Simulation summary

Q: What does r2SCAN+rVV10 give for KYGeSe3 (No. 11)?
A: The volume per atom is 29.0 Å^3/atom.

Task: estimate the r2SCAN result for a Li substitutional on Mn (3-fold site) in Mn23C6 (No. 225) (1 in every 23 substituted) (remark: doubtful: the cell isn't fully relaxed).
Answer: density of states within about 0.4 eV of the Fermi energy 0.719 states/eV per atom, spin polarization near EF 3.23 %, net spin magnetic moment per cell 4.242 μB and maximum site-projected spin moment 3.554 μB

Task: estimate the r2SCAN result for Cs2GeF6 (No. 225).
Answer: specific heat at constant volume at 298 K 0.421 kJ/(kg K)

Task: estimate the r2SCAN+U result for SrNi2TeO6 (No. 146) (temperature: 300 K).
Answer: lattice thermal conductivity along the a axis 5.2 W/m·K, κ_lat (b axis) 5.2 W/m·K and c-axis phonon thermal conductivity kph 4.0 W/m·K

Task: estimate the r2SCAN+D3(BJ)-ATM result for KGaO2 (No. 194) (lattice fixed to that of KScO2).
Answer: total (electronic + ionic) dielectric constant 18.8

Task: estimate the r2SCAN result for CaSn2Sb (No. 123).
Answer: lowest Γ-point phonon frequency excluding acoustic modes (imaginary reported as negative) 30.71 cm^-1

Q: What does r2SCAN give for V6ZnAu (No. 200)?
A: The calculated Eg is 0.00 eV.

Q: What does TPSS give for CsSbO2 (No. 15)?
A: The calculated direct gap Eg,dir is 2.589 eV.

Task: estimate the r2SCAN result for MnB4 (No. 58).
Answer: αV/3 at room temperature 5.0 10⁻⁶/K, linear thermal expansivity α averaged over the range 300–1000 K 7.5 10⁻⁶/K, fully quasi-harmonic thermal expansion coefficient at room temperature 5.1 10⁻⁶/K, mode-averaged Grüneisen parameter ⟨γ⟩ at room temperature 1.23, thermal pressure coefficient γV at room temperature 4.0 MPa/K and zero-point lattice expansion ΔV/V 1.10 % of volume

Q: What does r2SCAN + spin-orbit coupling give for LaPdScSe3 (P21/m) (remark: The undoped crystal's own electrons and holes change the coefficient by 10 μV/K or more up to 10²⁰ per cm³ at 300 K, up to 10²⁰ at 600 K and up to 10²⁰ at 900 K, and the second set's often at heavier doping and lower temperature too. Those values, of which some even have their sign reversed, hang on the overlap, and on giving electrons and holes the same relaxation time. r2SCAN can close a real gap. HSE06 gives these bands a gap of 0.21 eV)?
A: The intrinsic conductivity per unit relaxation time (σ/τ) along the best-conducting principal axis at room temperature is 4.9 ×10¹⁸ per Ω m s, the intrinsic conductivity per unit relaxation time (σ/τ) along the best-conducting principal axis at T = 600 K is 8.5 ×10¹⁸ per Ω m s, the intrinsic conductivity per unit relaxation time (σ/τ) along the best-conducting principal axis at T = 900 K is 12 ×10¹⁸ per Ω m s, the second-highest principal conductivity over scattering time at room temperature without doping is 3.7 ×10¹⁸ per Ω m s, the second-highest principal conductivity over scattering time at 600 K without doping is 6.7 ×10¹⁸ per Ω m s and the second-highest principal conductivity over scattering time at 900 K without doping is 10 ×10¹⁸ per Ω m s.

Q: What does r2SCAN give for Y2AuSi2 (C2/m)?
A: The calculated Eg is 0.00 eV.

Task: estimate the r2SCAN result for LaHfIr2Zn (No. 119).
Answer: principal EFG component Vzz at the Zn site 0.17 ×10²¹ V/m², Zn quadrupolar asymmetry parameter ηQ 0.00, magnitude of the Zn quadrupole coupling constant 0.502 MHz and highest NQR transition frequency for Zn 0.151 MHz